First-principles data

Q: What does r2SCAN give for trigonal CsLiRuF₆ in #149?
A: The energy spacing ΔE between the α- and β-spin valence-band tops is 0.76 eV.